ordered Na2.5Li0.5Sb in P4/mmm by hybrid DFT (HSE06) -> conventional cell volume 202.2 Å³, number of atoms in the cell 8